[AM05] intermetallic Sc₂La (Fd3̄m): cell volume V (Z = 8) = 704.0 Å³, volume per atom = 29.33 Å³
[r2SCAN+rVV10] GeO₅SrZr (C2/c): cell volume V (32 atoms) = 446.7 Å³, volume per atom = 13.96 Å³
[PET-OMAD-S (machine-learned potential)] Sc2Pd3Sn2 (R3m): cell volume V (hexagonal axes, 21 atoms) = 393.2 Å³
[r²SCAN] InTaN₂ (indium tantalum nitride) (I4̄2d): cell volume V = 297.6 Å³, number of atoms in the cell = 16